DFT results

[r2SCAN+rVV10] triclinic In2ZnSe2S2 (P1, no. 1), at 300 K: lattice component of thermal conductivity (κl) = 6.0 W/m-K, kL (no isotope scattering) = 6.1 W/m-K, lattice thermal conductivity κL for 100 nm grains = 3.1 W/m-K, lattice thermal diffusivity = 3.9 mm²/s, isochoric volumetric heat capacity = 1.53 MJ/(m³ K), heat-capacity-weighted anharmonic linewidth-to-frequency ratio in percent = 1.3
[r2SCAN+rVV10] tetragonal BiNd2 (I4/mmm, no. 139): unscreened intraband plasma energy = 2.96 eV, smallest principal Drude plasma energy ħω_p = 1.92 eV, lowest plasmon frequency = 13.01 eV, solar absorptivity of the opaque material = 53 %, visible light transmittance of a 10 nm film = 31 %, energy width ΔE of the hyperbolic window = 0.00 eV
[r2SCAN with spin–orbit coupling] Ba9Y2Si6O24 (R-3): spin-orbit-induced spin splitting in the valence band = 0.00 meV, valence-band spin-splitting coefficient α = 0.00 eV Å, conduction-band spin splitting = 0.00 meV, SOC-induced spin-splitting parameter α (conduction band) = 0.00 eV Å
[r2SCAN with spin–orbit coupling] monoclinic Tl4O3 (P2_1/m, no. 11), electrons in the conduction band (remark: The undoped crystal's own electrons and holes change the coefficient by 10 μV/K or more up to 10¹⁸ per cm³ at 900 K, and the second set's often at heavier doping and lower temperature too. Those values hang on the gap, and on giving electrons and holes the same relaxation time. r2SCAN usually makes a gap too narrow. HSE06 gives these bands a gap of 1.19 eV): maximum S²σ/τ at 600 K for abs(S) ≥ 100 μV/K = 14 ×10¹⁰ W/(m K² s)
[r2SCAN+rVV10 with HSE06 band edges] manganese sulfide (100) (Fm-3m)/copper gallium sulfide (110) (I-42d) heterostructure: band offset VBM(film) − VBM(substrate) = -0.389 eV, band offset CBM(film) − CBM(substrate) = 0.247 eV
[r²SCAN] C15 Ru2Th: net spin moment with SOC = 0.12 μB per formula unit
[r²SCAN] orthorhombic Ni2Mn(101) surface (Immm, no. 71): electron work function = 4.72 eV
[r2SCAN+rVV10] cadmium sulfide (110) (F-43m) on top of Ba2PdF6(100) (Cmce): ideal work of separation = 0.85 J/m², minimum distance across the interface d_min = 2.26 Å, dipole-induced potential shift at the interface = 1.50 eV
[r2SCAN+rVV10] scandium diboride (10-11) (P6/mmm) on top of ruthenium aluminide (110) (Pm-3m): ideal work of separation = 3.89 J/m², minimum distance across the interface d_min = 2.11 Å, contact potential difference = -0.991 eV
[N12] rhombohedral BeHg4SeTe4 (R3m, no. 160): lowest Γ-point phonon frequency excluding acoustic modes (imaginary reported as negative) = 17.69 1/cm
[r2SCAN+rVV10] monoclinic AgFeSb6 (C2/m, no. 12): density of states at the Fermi level = 0.32 per eV per atom
[r²SCAN] orthorhombic W2VSi6 (C222, no. 21): absorption cross section per particle volume (C_abs/V) for a small sphere immersed in water, 400 to 700 nm = 7.4 μm²/μm³, absorption cross section per particle volume (C_abs/V) for a small sphere immersed in water, 700 to 1350 nm = 1.6 μm²/μm³
[r2SCAN+D3] amorphous As27Sb5Se35.4S32.6 (remark: a learned potential made the glass): per-atom formation energy = -0.036 eV atom⁻¹
[B3PW91] monoclinic ordered Hf0.5Zr0.5S3 (Pm, no. 6): calculated band-gap energy = 2.34 eV
[r2SCAN+U] orthorhombic AlCuCsF6 (Pnma, no. 62): 2p orbital population per F atom (occupied states) = 5.7, occupied F 2p band centre relative to the VBM = -3.03 eV
[r²SCAN] rhombohedral SnZnF6 (R-3, no. 148), at 300 K: third- to second-order force ratio F3/F2 in percent at classical thermal displacements = 19, four-phonon percentage of the total scattering rate of heat-carrying phonons = 12, percentage contribution of tunneling to thermal conductivity = 7
[HSE] GaAs, interstitial W diffusion, q=+2, unpaired electrons: 2 (remark: The search reached its limit of time before it had tried every likely hop, so a lower path is likelier than usual; If the spin changes on the way, to 4 unpaired electrons, the barrier in r2SCAN could be as low as 1.17 eV; If the spin changes on the way, to 4 unpaired electrons, the barrier in HSE06 could be as low as 1.24 eV): Em (3D) = 1.50 eV
[r²SCAN] NbRhIrPt (Pmmm): heat of formation = -0.64 eV atom⁻¹
[r2SCAN+rVV10 shifted to the HSE06 gap] triclinic C15H16O2S (P-1, no. 2): long-wavelength limit of the optical refractive index n∞ = 1.86, optical permittivity ε_opt = 3.46, index of refraction at 589 nm = 1.96, long-wavelength birefringence = 0.442, birefringence Δn at 589 nm = 0.571, Abbe number Vd = 9.2
[r2SCAN with HSE06 band edges] cubic YLa3O6 (Ia-3, no. 206), Mg_{Y}, in the growth that favours it most (remark: further charges may be stable): energy of defect formation with the Fermi level at the gap centre = 1.45 eV
[r²SCAN] L12 Ir3Sc: total magnetic moment per atom = 0.00 μ_B/atom
[GGA-PBEsol] MgPb3O4 (P-43m): lowest Γ-point phonon frequency excluding acoustic modes (imaginary reported as negative) = -134.8 1/cm
[GGA-PBEsol] HMnOI (Cmc21): volume per atom = 15.9 Å³ per atom
[r2SCAN with spin–orbit coupling] Sc2W3O12 (Pbcn): spin-orbit-induced spin splitting in the valence band = 0.00 meV, valence-band spin-splitting coefficient α = 0.00 eV Å, conduction-band spin splitting = 0.00 meV, SOC-induced spin-splitting parameter α (conduction band) = 0.00 eV Å
[HSE] hexagonal V4N2PAs(11-20) surface (P-6m2, no. 187), 7.5 Å film: near-Fermi-level density of states (DOS, window half-width ≈ 0.2 eV) = 0.322 states/eV per atom
[vdW-DF3-opt2] monoclinic Pb7O7BBr3 (C2/c, no. 15): lattice parameter along the a axis = 16.238 Å, lattice parameter b = 8.978 Å, unit cell dimension c = 21.345 Å, angle β between lattice vectors a and c = 97.07 °
[r²SCAN] tetragonal Al4CuY5 (P4/mmm, no. 123): resistivity × MFP, worst axis = 42.9 ×10⁻¹⁶ Ω m²
[r²SCAN] trigonal In3PtPd2 (P-3m1, no. 164): lowest Γ-point phonon frequency excluding acoustic modes (imaginary reported as negative) = 44.37 1/cm
[r2SCAN+rVV10] monoclinic Pu2UTl2Se6 (C2/m, no. 12): valence band effective density of states Nv at 300 K = 5.2e+19 cm⁻³, VB1–VB2 splitting in the spin channel of the VBM = 0.24 eV, energy spacing ΔE between the α- and β-spin valence-band tops = 0.91 eV
[r²SCAN] MoRu3Si2 (P4/mmm): calculated band-gap energy = 0.00 eV
[r2SCAN+rVV10] monoclinic C5H8N4OS (P2_1/c, no. 14): heat of formation = -0.17 eV atom⁻¹
[GGA-PBEsol] LaCuPdIn (R3m), on the lattice of LaPtPdIn: phonon resistivity ρph perpendicular to c at T = 300 K = 31.48 μΩ-cm, phonon-limited resistivity along the c axis at 300 K = 112.1 μΩ-cm, electron-phonon coupling constant λ = 0.827, conduction-electron mean free path at 300 K = 3.277 nm